Calculated properties

Calculations on MgGe2O5 (P-1) with DFT (r2SCAN) yield a mean linear thermal expansion (1000 K) of 10.4 ppm/K.